DFT results

Mg-Zr-Au compound MgZr2Au (space group #99) by r2SCAN meta-GGA → distance to the convex hull 56 meV atom⁻¹, atomization energy per atom 4.47 eV per atom, electronic DOS g(EF) 0.40 per eV per atom, unrenormalized Sommerfeld coefficient γ0 3.76 mJ/(mol K²), density 7.94 g/cm3, ΔHf (incl. SOC) -0.349 eV per atom
SrBiSb2 (strontium bismuth antimonide) (space group #123) by r2SCAN+rVV10 → distance to the convex hull 129 meV atom⁻¹, atomization energy per atom 3.00 eV per atom, electronic DOS g(EF) 0.49 per eV per atom, unrenormalized Sommerfeld coefficient γ0 4.56 mJ/(mol K²), density 7.55 g/cm3, ΔHf (incl. SOC) -0.486 eV per atom
B19 WIr by r2SCAN meta-GGA → vibrational entropy at 50 K 5.2 J/(mol K), vibrational entropy at 100 K 22.2 J/(mol K), vibrational entropy at 200 K 50.4 J/(mol K), vibrational entropy at 298 K 69.0 J/(mol K), vibrational entropy at 600 K 103.2 J/(mol K), vibrational entropy at 1000 K 128.4 J/(mol K)
CaCl3F12 (space group R3c) by r2SCAN meta-GGA → distance to the convex hull 79 meV atom⁻¹, atomization energy per atom 2.29 eV per atom, electronic DOS g(EF) 0.75 per eV per atom, unrenormalized Sommerfeld coefficient γ0 28.5 mJ/(mol K²), density 2.26 g/cm3
As1 B2 P1 (space group #8) by PET-OMAD-S (machine-learned potential) → linear CTE α_avg (300 K) 2.462 ppm/°C, mode-averaged Grüneisen parameter at T = 300 K 0.516, constant-pressure heat capacity at 300 K 65.28 J/(mol K), standard entropy at 298.15 K 55.40 J/(mol K)
Ca2MnPt3Ge4 (space group P-4m2) by r2SCAN meta-GGA → distance to the convex hull 20 meV atom⁻¹, atomization energy per atom 4.76 eV per atom, electronic DOS g(EF) 0.42 per eV per atom, unrenormalized Sommerfeld coefficient γ0 9.8 mJ/(mol K²), density 8.93 g/cm3, ΔHf (incl. SOC) -0.750 eV per atom
La-Pt compound LaPt (space group #63) by r2SCAN meta-GGA → 300 K volume 25.58 Å3/atom, density at 300 K 10.84 g/cm3, static bulk modulus 89 GPa, bulk modulus of elasticity at 0 K 88 GPa, bulk modulus of elasticity at 300 K 85 GPa, Cp(300 K) 51.2 J/(mol K)
Ca3U2PuN6 (calcium uranium plutonium nitride) (space group #12) by r2SCAN meta-GGA → distance to the convex hull 44 meV atom⁻¹, atomization energy per atom 5.63 eV per atom, electronic DOS g(EF) 0.36 per eV per atom, unrenormalized Sommerfeld coefficient γ0 10.2 mJ/(mol K²), density 8.39 g/cm3, ΔHf (incl. SOC) -1.562 eV per atom